First-principles data

| Compound | Symmetry | Functional | Conventional cell volume (62 atoms) [Å³] | Volume per atom [Å³] |
|---|---|---|---|---|
| Zn$_{15}$PdTe$_{15}$ | Pmn2$_1$ | r2SCAN meta-GGA | 1737 | 28.02 |